DFT results

At the r2SCAN level, Zn₂InVO₆ (space group No. 15) shows an energy above hull of 80 meV/atom, a cohesive energy of 4.65 eV/atom and a density of 5.29 g/cm³. According to r2SCAN+rVV10, Cs₃MgCd₂Cl₉ (space group No. 164) has an energy above hull of 4 meV/atom, a cohesive energy of 3.26 eV/atom and a density of 3.90 g/cm³. At the r2SCAN level, NaLaCdF6 (space group P3) shows an energy above hull of 12 meV/atom, a cohesive energy of 4.74 eV/atom and a density of 5.47 g/cm³. At the r2SCAN+rVV10 level, C₁₆H₁₂O₃ (space group No. 4) shows an energy above hull of 216 meV/atom, a cohesive energy of 5.31 eV/atom and a density of 1.47 g/cm³. At the r2SCAN level, K₅PaF₉ (space group No. 36) shows an energy above hull of 0.0 meV/atom, a cohesive energy of 4.65 eV/atom, a density of 3.80 g/cm³ and a formation energy with spin-orbit coupling of -3.413 eV/atom. At the r2SCAN level, Rb₃WO₃F₃ (space group No. 146) shows an energy above hull of 0.0 meV/atom, a cohesive energy of 4.88 eV/atom, a density of 4.76 g/cm³ and a formation energy with spin-orbit coupling of -2.736 eV/atom. According to r2SCAN, CaCdSnO₄ (space group No. 74) has an energy above hull of 54 meV/atom, a cohesive energy of 4.63 eV/atom, a density of 5.53 g/cm³ and a formation energy with spin-orbit coupling of -2.086 eV/atom. At the r2SCAN level, NbO(AsO₄) (space group No. 85) shows an energy above hull of 0.0 meV/atom, a cohesive energy of 5.47 eV/atom and a density of 4.67 g/cm³. At the r2SCAN+U level, RbNiRhF₆ (space group No. 149) shows an energy above hull of 5 meV/atom and a density of 4.01 g/cm³. According to r2SCAN+rVV10, Bi₃OBr₇ (space group No. 156) has an energy above hull of 87 meV/atom, a cohesive energy of 2.75 eV/atom, a density of 5.66 g/cm³ and a formation energy with spin-orbit coupling of -0.749 eV/atom. According to r2SCAN, Li₂Sr₄Al₂Ta₂ON₈ (space group No. 14) has an energy above hull of 4 meV/atom, a cohesive energy of 5.44 eV/atom, a density of 5.35 g/cm³ and a formation energy with spin-orbit coupling of -1.517 eV/atom. According to r2SCAN, SrCaGa₄O₈ (space group No. 44) has an energy above hull of 12 meV/atom, a cohesive energy of 5.16 eV/atom and a density of 4.70 g/cm³. At the r2SCAN+U+rVV10 level, Fr₂LiMoI₆ (space group No. 225) shows an energy above hull of 22 meV/atom, a density of 5.52 g/cm³ and a formation energy with spin-orbit coupling of -1.158 eV/atom. According to r2SCAN, Sr₂LaTaN₄ (space group No. 31) has an energy above hull of 18 meV/atom, a cohesive energy of 5.71 eV/atom, a density of 5.86 g/cm³ and a formation energy with spin-orbit coupling of -1.382 eV/atom. According to r2SCAN+U, K₂Fe(CO₃)₂ (space group No. 12) has an energy above hull of 0.0 meV/atom and a density of 3.14 g/cm³. According to r2SCAN, C14 Laves phase CsNa2 (space group P63/mmc) has an energy above hull of 2 meV/atom, a cohesive energy of 0.94 eV/atom and a density of 1.69 g/cm³.